Calculated properties

compound	symmetry	method	unit-cell volume (Z = 4) [Å³]
TiTa2Al9	Fmmm, no. 69	r²SCAN	751.0